Calculated properties

1. RuCu$_{2}$Al$_{4}$ [#139]: GGA-PBEsol unit cell volume 201.4 Å³, number of atoms in the cell 14, volume per atom 14.39 Å³
2. titanium carbide [#186]: PET-MAD-S 1.6 (machine-learned potential) unit cell volume 96.87 Å³, number of atoms in the cell 8